Simulation summary

Sc4O3Te3 (P2/m, #10) | DFT-PBE | cell volume V (10 atoms): 192.8 Å³
Ga7N3SbAs3 (R3, #146) | DFT-PBEsol | cell volume V (hexagonal axes, 42 atoms): 735.6 Å³ | volume per atom: 17.52 Å³
AlLi (P-6m2, #187) | DFT-PBEsol | cell volume V: 31.84 Å³ | number of atoms in the cell: 2
In4P2AsSb (P3m1, #156) | DFT-PBEsol | cell volume V: 226.3 Å³ | number of formula units Z: 1 | volume per atom: 28.29 Å³
Sr2CdBi2 (Cmc21) | DFT-r2SCAN | cell volume V (20 atoms): 714.9 Å³
gallium antimonide (Fm-3m, #225) | PET-OMat-S (machine-learned potential) | cell volume V (Z = 4): 193.0 Å³
RaUS3 (Pnma) | r2SCAN+rVV10 | cell volume V: 578.6 Å³ | number of formula units Z: 4
Ag2BeSnSe4 (I-4, #82) | DFT-r2SCAN | cell volume V: 392.0 Å³ | number of formula units Z: 2 | volume per atom: 24.50 Å³
RaSn(BO3)2 (R-3) | DFT-r2SCAN | cell volume V (hexagonal axes): 401.4 Å³ | number of atoms in the cell: 30
Bi4Se5S (C2/m, #12) | r2SCAN+rVV10 | cell volume V: 594.4 Å³ | number of atoms in the cell: 20
Ga3AsN2 (Cmc2_1, #36) | PET-OMAD-S (machine-learned potential) | cell volume V: 344.2 Å³ | number of atoms in the cell: 24
LuAg2 (I4/mmm) | DFT-r2SCAN | cell volume V: 120.4 Å³ | number of formula units Z: 2 | volume per atom: 20.06 Å³